r²SCAN+rVV10 gives BeLaB3O7 (Pc) a volume of the unit cell (Z = 2) of 201.8 Å³.